Compound, Space group, System, experiment, Functional, Remark, Result
Ba₇FeB₆O₁₈, "P-1, triclinic", -, -, DFT (r2SCAN), -, calculated smallest direct gap 0.55 eV
Pd4Zn3Al2, C2/m, -, -, DFT (r2SCAN), -, formation energy -0.7 eV per atom
ZnIr₂Sc, "P4/mmm, tetragonal", -, -, DFT (r2SCAN), -, ε′(633 nm) -8.9; imaginary part of the dielectric constant at a wavelength of 633 nm 22
Rh₂La₂Ge, "C2/c, monoclinic", -, -, DFT (r2SCAN), -, Bader volume averaged over La sites 21.9 Å3; Bader volume averaged over Rh sites 22.0 Å3; Bader volume averaged over Ge sites 21.5 Å3
CoPdP, P4/nmm, "neutral P vacancy, P-rich", -, DFT (r2SCAN), -, energy of formation with atoms fixed at their unrelaxed positions 3.30 eV; Δμ_tot 0.0 Bohr magnetons
YCu₅(0001)/BaMg₂Bi₂(0001) interface, -, -, -, r2SCAN+rVV10, this method failed a lab check: work of separation, work of separation W_sep 2.02 J m⁻²
Zn₃LaCa₂, "P4/mmm, tetragonal", -, -, HSE12s, -, calculated energy band gap 0.0 eV
MgCd6Se3Te4, R3m, "neutral Te vacancy (site 3 of 4), 42-atom cell, from the pure elements", -, r2SCAN+D4, -, formation enthalpy 2.8 eV
IrV₂Nb, "Ama2, orthorhombic", -, -, DFT (r2SCAN), -, electric field gradient Vzz at Nb 10.8 ×10²¹ V/m²; EFG asymmetry parameter η at the Nb site 0.09; magnitude of e²qQ/h at the Nb site 83.7 MHz; maximum niobium nuclear quadrupole resonance (NQR) frequency 13.9 MHz
ZnPtCoTa, "I-4m2, tetragonal", -, -, vdW-DF, -, DOS within ~0.2 eV of EF 0.589 states/eV per atom; Fermi-surface average of vF 2.029 10⁵ m/s
Ca5(HAsO4)2(AsO4)2·4H2O, C2/c, -, -, DFT (r2SCAN), -, per-atom electron population of the occupied O(2p) states 5.1; occupied O 2p band centre relative to the VBM -2.17 eV
LiH2F3, Pnma, -, -, r2SCAN+rVV10, -, "B/G 1.94; longitudinal sound velocity 5.20 km/s; transverse speed of sound 2.87 km/s; mean sound speed 3.20 km/s; θ_Debye 478 K; κph,min 1.5 W/(m K)"
MoLi₂O₄, "R-3, rhombohedral", -, formation enthalpy = -363.36 kcal/mol (298 K), LAK, -, formation energy -2.4 eV per atom
HfGeVO6, P42nm, -, -, r2SCAN+U, -, maximum local spin magnetic moment μ_spin within a sphere 0.81 Bohr magnetons; average spin splitting within 1 eV below the valence band maximum 0.013 eV; mean spin-splitting energy over the first 1 eV of the unoccupied bands 0.028 eV; min E(other magnetic orders) − min E(altermagnetic orders) 0.5 meV per magnetic atom
MnCs₃Cl₅, "I4/mcm, tetragonal", -, -, r2SCAN+U+rVV10 and HSE06, -, strongest infrared line wavenumber 298 cm-1; highest infrared intensity among the vibrational modes 265 km/mol; summed IR intensity ΣI_IR 861 km/mol; highest longitudinal-optic (LO) polar mode frequency 323 cm-1
AlRh₃Ce₂, "R-3m, rhombohedral", in the La₂Rh₃Al lattice, -, DFT (PBEsol), -, bulk elastic modulus 105 GPa
YbTlS₂, "P6₃/mmc, hexagonal", in the CsYbS₂ lattice, -, DFT (PBEsol), 4f levels left out, polycrystalline shear modulus in the Voigt-Reuss-Hill approximation 18.64 GPa; Hill Young's modulus EH 46.39 GPa; elastic modulus C11 71.03 GPa; elastic modulus C12 17.37 GPa; elastic modulus C13 8.72 GPa
Zn₃LaGe, "Cmcm, orthorhombic", -, -, DFT (r2SCAN), -, G 48.8 GPa; Young's modulus E 122 GPa; Poisson's ratio ν 0.25; mass density 7.05 g/cm3; bulk modulus 82.3 GPa; universal anisotropy 0.71
BeCd₃Te₄, "P-43m, cubic", tellurium-site fluorine, -, r2SCAN+rVV10 with HSE06 band edges, -, E(-/+) - E_VBM 0.88 eV; E_CBM - E(-/+) 1.22 eV
LaClAt₂, "R3m, rhombohedral", +3% (0001) biaxial strain, -, HSE06+D3, -, conduction-band effective mass 0.80 m_e
Y4RhBr5, C2/m, -, -, r2SCAN+rVV10, -, Bader volume averaged over Y sites 16.7 Å3; Bader volume averaged over Rh sites 35.9 Å3; Bader volume averaged over Br sites 37.6 Å3
FeLaMg₂Ba, "P4/mmm, tetragonal", "ordered, space group P4/mmm", -, PET-OMat-S (machine-learned potential), -, V/N 29 Å³ per atom
LiGeAs, "R3m, rhombohedral", -, -, DFT (r2SCAN), -, V/N 20 Å³ per atom
CuAgO₂, "Pmna, orthorhombic", -, -, rMS-RPBEl, -, DOS within ~0.2 eV of EF 0.478 states/eV per atom
Mo₆NiS₈, "P-1, triclinic", -, -, DFT (r2SCAN), -, G 28 GPa; Young's modulus E 74 GPa
ordered Mg₀.₅Hg₀.₅Te, "P-4m2, tetragonal", -, -, HSE06+SOC, -, undoped Seebeck coefficient α at 600 K (scattering rate ∝ DOS) -953 uV/K; undoped Seebeck coefficient α at 900 K (scattering rate ∝ DOS) -634 uV/K
w-AlN, -, sulfur–beryllium defect pair (S_N–Be_Al), -, hybrid DFT (HSE06), -, binding energy of the complex for EF at the VBM (positive = bound) 0.77 eV; binding energy of the complex for EF at midgap (positive = bound) 1.48 eV; binding energy of the complex for EF at the CBM (positive = bound) 1.17 eV; binding energy of the complex for neutral pair from neutral constituents (positive = bound) 5.76 eV
TlCsSbF₅, "Cmcm, orthorhombic", 121Sb Mössbauer spectrum, -, DFT (r2SCAN), -, isomeric shift of Sb referred to InSb -4.27 mm/s; Sb quadrupole interaction eQV_zz 14.04 mm/s; electric field gradient Vzz at Sb -32.0 ×10²¹ V/m²; EFG asymmetry parameter η at the Sb site 0.12
Tl₂Co(H₂P₂O₇)₂·2H₂O, "P-1, triclinic", -, -, r2SCAN+U, -, Curie–Weiss temperature -0.44 K
InIrLa₂, "P4/mmm, tetragonal", -, -, DFT (r2SCAN), -, imaginary part of the interband dielectric function at 3 eV 11; imaginary part of the interband dielectric function at 5 eV 8.3
ScLaO₂Te, "Cmcm, orthorhombic", -, -, DFT (r2SCAN), -, electric field gradient Vzz at La 6.84 ×10²¹ V/m²; EFG asymmetry parameter η at the La site 0.29; magnitude of e²qQ/h at the La site 34.1 MHz; maximum lanthanum nuclear quadrupole resonance (NQR) frequency 7.24 MHz; electric field gradient Vzz at Sc 7.26 ×10²¹ V/m²; EFG asymmetry parameter η at the Sc site 0.15
Sr₂NO₆H₃, "P-62m, hexagonal", native strontium interstitial, -, r2SCAN with HSE06 band edges, further charges may be stable, E(+/2+) - E_VBM 2.20 eV; E_CBM - E(+/2+) 2.54 eV